Formula, Symmetry, System, Functional, Remark, Result
Nb6C5(110) (C2/m)/GeS2(001) (P21/c), -, -, r2SCAN+rVV10, this method failed a lab check: work of separation, work of separation 1.98 J/m²
Ir(110)/single-layer α-In2Se3 (octahedral In down), -, -, r2SCAN+rVV10 with HSE06 band edges, "the sheet didn't stay whole; this method failed a lab check: a barrier's change between two contacts, against spectra", electron barrier -0.0662 eV; hole barrier 1.60 eV
Zr4CuP, "P4/mcc, No. 124", -, DFT-r2SCAN, -, superconducting temperature at other mu star (0.10) 1.3 K; superconducting temperature at other mu star (0.16) 0.30 K
AgNb3O8, Ibam, "Cl on O's site, site 8j at 0.01 0.17 0", DFT-HSE06, further charges may be stable, transition level above valence band (+1/0) 2.65 eV; transition level below conduction band (+1/0) 0.38 eV